First-principles data

r2SCAN+rVV10 run on Y6CoBi2 [Imm2, #44] finished: shear modulus = 35 GPa, Young's modulus = 87 GPa
r²SCAN run on Sr3GaAlSn2 [Imm2, #44] finished: shear modulus = 28.8 GPa, Young's modulus = 69.5 GPa, Poisson ratio = 0.21, density = 4.51 g/cm³, hydrostatic bulk modulus = 39.2 GPa, universal anisotropy index = 0.20
r²SCAN run on Mg5Pt6Cu [Immm, #71] finished: shear modulus = 63.0 GPa, Young's modulus = 166 GPa, Poisson ratio = 0.31, density = 12.4 g/cm³, hydrostatic bulk modulus = 147 GPa, universal anisotropy index = 1.3
r²SCAN run on CoIrSb2 [P-3m1, #164] finished: shear modulus = 69.7 GPa, Young's modulus = 175 GPa, Poisson ratio = 0.26, density = 11.3 g/cm³, hydrostatic bulk modulus = 118 GPa, universal anisotropy index = 0.44
r2SCAN+rVV10 run on CuPt-ordered GaAlAs2 finished: shear modulus = 46 GPa, Young's modulus = 115 GPa
r²SCAN run on CaSiB [P-6m2, #187] finished: shear modulus = 86.9 GPa, Young's modulus = 202 GPa, Poisson ratio = 0.16, density = 2.75 g/cm³, hydrostatic bulk modulus = 95.1 GPa, universal anisotropy index = 0.31
r²SCAN run on YPd2B2C [I4/mmm] finished: shear modulus = 66 GPa, Young's modulus = 177 GPa
r2SCAN+rVV10 run on SrAu2BiSb [P21/m] finished: shear modulus = 21 GPa, Young's modulus = 58 GPa
r²SCAN run on Fe3B4 [Immm] finished: shear modulus = 163 GPa, Young's modulus = 405 GPa, Poisson ratio = 0.24, density = 6.46 g/cm³, hydrostatic bulk modulus = 261 GPa, universal anisotropy index = 0.20
r²SCAN run on Cr2GaC [R-3m] finished: shear modulus = 86.3 GPa, Young's modulus = 216 GPa, Poisson ratio = 0.25, density = 6.48 g/cm³, hydrostatic bulk modulus = 143 GPa, universal anisotropy index = 0.16 [experimental value: Cr2GaC (MAX 211): bulk modulus = 188 GPa (anvil cell compression); Cr2GaC (P63/mmc): density = 6.81 g/cm³ (theoretical density from lattice parameters)]
r2SCAN+rVV10 run on ZrSnS3 [P21/m, #11] finished: shear modulus = 18.3 GPa, Young's modulus = 46.5 GPa, Poisson ratio = 0.27, density = 4.23 g/cm³, hydrostatic bulk modulus = 29.5 GPa, universal anisotropy index = 2.2 [experimental value: ZrSnS3 (orthorhombic, Pnma): density = 4.302 g/cm³ (calculated from X-ray cell)]
r²SCAN run on ScMgPt2Ga4 [Amm2] finished: shear modulus = 45.0 GPa, Young's modulus = 120 GPa, Poisson ratio = 0.33, density = 9.05 g/cm³, hydrostatic bulk modulus = 116 GPa, universal anisotropy index = 1.1
r²SCAN run on CaNiRuSi2 [I-4m2] finished: shear modulus = 82.4 GPa, Young's modulus = 202 GPa, Poisson ratio = 0.23, density = 5.35 g/cm³, hydrostatic bulk modulus = 122 GPa, universal anisotropy index = 0.22
r²SCAN run on Ti2VNi [P4/mmm, #123] finished: shear modulus = 44.0 GPa, Young's modulus = 120 GPa, Poisson ratio = 0.36, density = 5.93 g/cm³, hydrostatic bulk modulus = 141 GPa, universal anisotropy index = 0.69
r²SCAN run on Li3LaSe3 [R-3, #148] finished: shear modulus = 22.9 GPa, Young's modulus = 56.9 GPa, Poisson ratio = 0.24, density = 3.90 g/cm³, hydrostatic bulk modulus = 36.8 GPa, universal anisotropy index = 0.23
r²SCAN run on Sc4O3N [Pm-3m] finished: shear modulus = 138 GPa, Young's modulus = 336 GPa, Poisson ratio = 0.22, density = 4.55 g/cm³, hydrostatic bulk modulus = 200 GPa, universal anisotropy index = 0.17
r²SCAN run on BaLaZrN3 [P21/m] finished: shear modulus = 50.3 GPa, Young's modulus = 130 GPa, Poisson ratio = 0.30, density = 6.41 g/cm³, hydrostatic bulk modulus = 105 GPa, universal anisotropy index = 0.93
r2SCAN+U+rVV10 run on Ni(BF4)2 [C2/c, #15] finished: shear modulus = 9.8 GPa, Young's modulus = 24.0 GPa, Poisson ratio = 0.22, density = 3.03 g/cm³, hydrostatic bulk modulus = 11.2 GPa, universal anisotropy index = 2.9
r²SCAN run on K3Ir2O6 [R-3, #148] finished: shear modulus = 24.1 GPa, Young's modulus = 63.8 GPa, Poisson ratio = 0.32, density = 5.55 g/cm³, hydrostatic bulk modulus = 55.1 GPa, universal anisotropy index = 3.1
r²SCAN run on CaNi2Ge2 [I4/mmm, #139] finished: shear modulus = 45 GPa, Young's modulus = 116 GPa
r²SCAN run on BaSr4Ni [C2/c, #15] finished: shear modulus = 8 GPa, Young's modulus = 20 GPa
r²SCAN run on Sc4CoPd2Ag [R-3m, #166] finished: shear modulus = 42.5 GPa, Young's modulus = 112 GPa, Poisson ratio = 0.32, density = 6.50 g/cm³, hydrostatic bulk modulus = 105 GPa, universal anisotropy index = 0.04
r²SCAN run on CaY2As2 [P4/mbm] finished: shear modulus = 47.1 GPa, Young's modulus = 115 GPa, Poisson ratio = 0.23, density = 4.98 g/cm³, hydrostatic bulk modulus = 69.9 GPa, universal anisotropy index = 0.14
r²SCAN run on La3Pd3Zn8 [Immm, #71] finished: shear modulus = 30.1 GPa, Young's modulus = 80.3 GPa, Poisson ratio = 0.33, density = 7.82 g/cm³, hydrostatic bulk modulus = 80.6 GPa, universal anisotropy index = 0.22